MgCu2O4 [I41/a] / PET-OMat-S (machine-learned potential) / cell volume per atom: 9.9 A^3/atom
ordered Cs<sub>2</sub>Zn<sub>0.5</sub>Cd<sub>0.5</sub>SbH [Pm, no. 6] / PET-OMAD-S (machine-learned potential) / cell volume per atom: 35.9 A^3/atom